larnite (C2S), lanthanum substitutional on calcium (LaCa), on the 4e position, fractional coordinates 0.02, 0.0, 0.3; r2SCAN with HSE06 band edges (remark: further charges may be stable); unpaired electron number in the q = +1 state 0.00; unpaired electron number in the q = 0 state 1
PdNbI6 (C2/m); r2SCAN+rVV10; atomic volume 36 Å³ per atom
Mg3Sb2(0001) [P-3m1] deposited on BaTe2(101) [I4/mcm]; r2SCAN+rVV10; ideal work of separation 0.94 J/m²; closest atomic contact across the interface 2.75 Å; interface dipole Δ -0.61 eV
Ba2CuAuSb2 (P-6m2); r2SCAN+rVV10; Ba 5d partial density of states at the Fermi level per eV per Ba atom 0.093; Cu 3d partial density of states at the Fermi level per eV per Cu atom 0.003; Au 5d partial density of states at the Fermi level per eV per Au atom 0.006; Sb 5s partial density of states at the Fermi level per eV per Sb atom 0.001; Sb 5p partial density of states at the Fermi level per eV per Sb atom 0.020
FeRhF6 (P-31c); r2SCAN+U; Curie temperature 22 K; mean-field ordering temperature 26 K; paramagnetic Curie–Weiss temperature 26 K; width of the magnon spectrum 3.6 meV; quadratic spin-wave dispersion coefficient 14 meV Å²; exchange stiffness A 0.31 pJ/m
arsenic(V) sulfide (Fdd2); r2SCAN and r2SCAN+rVV10 (remark: signs depend on the cell's orientation); ionic contribution to the clamped EO tensor element r51 -3.33 pm/V; ionic contribution to the clamped EO tensor element r13 -3.35 pm/V; ionic contribution to the clamped EO tensor element r33 -2.32 pm/V; ionic contribution to the clamped EO tensor element r42 0.31 pm/V; ionic contribution to the clamped EO tensor element r23 0.13 pm/V
Ag2SiTeS4 (P1); r2SCAN+rVV10; K/G 3.09; longitudinal wave speed cL 3.62 km s⁻¹; vt 1.72 km s⁻¹; mean sound velocity vm 1.94 km s⁻¹; θD 207 K; minimum lattice thermal conductivity 0.50 W/(m·K)
La14InAl (P4/mmm); DFT-r2SCAN; magnetic moment per atom 0.0 μB per atom
alpha-quartz SiO2 (P3221), P on Si's site next to interstitial H; PBE0 (remark: P_Si–H_i(+2) is lower with its parts further apart); charge-state transition level (2+/0) referenced to the VBM 3.60 eV
LaCe2O4Br (P2/m); r2SCAN+U; saturation magnetization 0.15 T
trigonal tellurium (P3121); r2SCAN+rVV10; percentage of the positive CTE contribution offset by negative-Grüneisen modes at 300 K (r2SCAN) 11 %
YBe2 (P6/mmm); r2SCAN+rVV10; bulk modulus B0 78 GPa